Computed values

the Gd3NbO7 (010)/MnS (100) heterojunction was studied in r²SCAN+rVV10 with HSE06 band edges (remark: 4f levels left out), where its Ev(film) - Ev(substrate) equals -1.04 eV and its Ec(film) - Ec(substrate) equals 0.40 eV.